Computed values

Within DFT-r2SCAN, an interstitial sodium atom at the interface of SiO2 grown on (001)-oriented Si0.5Ge0.5 (0.81×10¹⁴ cm⁻²) (remark: a nearly equal site gives another shift; an idealized interface; this method failed its lab check) is found to have a segregation energy E_seg from the Si0.5Ge0.5 interior of -2.18 eV.

Ge(001)/NiGe(001) heterointerface with Se atoms occupying Ge sites (1.03×10¹⁴ cm⁻²) was studied in DFT-r2SCAN (remark: a nearly equal site gives another shift; the contact is strongly strained; the reference site may not be converged; an idealized interface; this method failed its lab check), where its segregation energy from bulk Ge equals -2.00 eV, its segregation energy E_seg from the NiGe interior equals -0.96 eV and its site energy inside NiGe with respect to that inside Ge equals -1.04 eV.

Within DFT-r2SCAN, Te_As substitutional defect at the interface between Au(001) and GaAs(001) (1.56×10¹⁴ cm⁻²) (remark: the reference site may not be converged; a lone dopant may differ; an idealized interface; this method failed its lab check on Si and Ge) is found to have a segregation energy E_seg from the GaAs interior of -1.05 eV.

Within DFT-r2SCAN, In in place of Ge at the interface of NiGe(010) on Ge(001) (1.55×10¹⁴ per cm²) (remark: an idealized interface; this method failed its lab check) is found to have a segregation energy from bulk Ge of -0.84 eV, a segregation energy E_seg from the NiGe interior of -0.27 eV and a site energy inside NiGe with respect to that inside Ge of -0.56 eV.

Si(001)/NiSi(001) heterointerface with Sb atoms occupying Si sites (0.56×10¹⁴ cm⁻²) was studied in DFT-r2SCAN (remark: the contact is strongly strained; the reference site may not be converged; an idealized interface; this method failed its lab check), where its segregation energy from bulk Si equals -1.06 eV and its segregation energy E_seg from the NiSi interior equals -1.67 eV.

Cl in an interfacial interstitial site of the Si0.75Ge0.25/Si(001) heterostructure (1.69×10¹⁴ cm⁻²) was studied in DFT-r2SCAN (remark: the alloy is an ordered stand-in), where its segregation energy from bulk Si equals -0.06 eV, its segregation energy E_seg from the Si0.75Ge0.25 interior equals 0.01 eV and its site energy inside Si0.75Ge0.25 with respect to that inside Si equals -0.07 eV.

Within DFT-r2SCAN, N replacing Si at the interface between Si(001) and SiO2, abrupt interface structure (0.84×10¹⁴ cm⁻²) (remark: another sort of site lies lower; an idealized interface; this method failed its lab check) is found to have a segregation energy from bulk Si of -1.27 eV and a ΔV_dopant (electron energy, SiO2 − Si) of -0.04 eV.

Within DFT-r2SCAN, Au/β-Ga2O3 junction, Au(001) on β-Ga2O3(100), with Si_Ga at the interface (0.71×10¹⁴ cm⁻²) (remark: an idealized interface; this method failed its lab check on Si and Ge) is found to have a segregation energy relative to bulk β-Ga2O3 of -0.13 eV.